[HSE06] rutile titanium dioxide (remark: of the electrons alone, at long wavelengths): refractive index = 2.45, birefringence = 0.215 [experiment: refractive index = 2.903 (rutile, at 589 nm, higher of two principal indices), size of the birefringence = 0.287 (rutile, at 589 nm)]
[r²SCAN] β-gallium oxide, N-for-O substitution complexed with a Be-for-Ga substitution (remark: Be_Ga–N_O(+4) has rearranged away from the named sites; Be_Ga–N_O(+4) may not be converged; the host may rearrange around Be_Ga–N_O(+3); the host may rearrange around Be_Ga–N_O(+4)): transition level above valence band (+4/+3) = 0.34 eV
[HISS] Y₄AsSb₂Se (#74), Imma order with 46% unlike pairs (remark: doubtful: it includes the strain energy of another functional's geometry): energy relative to the P2/m order = -0.260 meV/atom
[r2SCAN with HSE06 band edges] CsCa(N₃)₃·H₂O (#2), vacancy on the Cs sublattice, in equilibrium with the phases into which the crystal would decompose (remark: further charges may be stable): formation energy with Fermi level in mid gap = 2.20 eV